First-principles data

S4 Sn3 (C2/m) by r2SCAN+rVV10 => 5s orbital population per Sn atom (occupied states) 1.6, VBM-referenced center of mass of the occupied Sn 5s partial DOS -6.27 eV, 5p orbital population per Sn atom (occupied states) 1.8, 3p orbital population per S atom (occupied states) 4.6, VBM-referenced center of mass of the occupied S 3p partial DOS -2.95 eV
Chevrel-phase KMo6S8 by r²SCAN => ΔHf -0.90 eV atom⁻¹
scheelite-type NH4ReO4 (I41/a) by r2SCAN+rVV10 => EFG tensor eigenvalue Vzz for N 0.048 ×10²¹ V/m², ηQ(N) 0.00, unsigned quadrupole coupling constant (QCC) of N 0.024 MHz, N NQR frequency ν_NQR (highest line) 0.018 MHz, EFG tensor eigenvalue Vzz for H 2.83 ×10²¹ V/m², ηQ(H) 0.01
Ba1 S3 (P21212) by r2SCAN + SOC (remark: The undoped crystal's own electrons and holes change the coefficient by 10 μV/K or more up to 10¹⁸ per cm³ at 900 K, and the second set's often at heavier doping and lower temperature too. Those values hang on the gap, and on giving electrons and holes the same relaxation time. r2SCAN usually makes a gap too narrow. HSE06 gives these bands a gap of 1.98 eV) => Seebeck coefficient S (undoped, DOS scattering, 900 K) -712 μV K⁻¹
Ga3 Sc2 Sn3 (Pmmm) by r²SCAN => 5s orbital population per Sn atom (occupied states) 1.4, normalized first moment of the occupied Sn 5s projected density of states about EF -7.40 eV, 5p orbital population per Sn atom (occupied states) 2.6, normalized first moment of the occupied Sn 5p projected density of states about EF -3.68 eV
Mg1 P2 Si1 (Pna21), lithium-on-magnesium substitution, in the growth environment that most promotes this defect by r2SCAN with HSE06 band edges (remark: further charges may be stable) => defect formation energy E^f for a mid-gap Fermi level 0.41 eV
Au3 Co1 In2 (Cm) by HSE06 (remark: doubtful: it includes the strain energy of another functional's geometry) => ΔHf -0.04 eV atom⁻¹
Al6 As1 P5 (P-4m2) by RS-DDH => calculated VBM–CBM gap 2.11 eV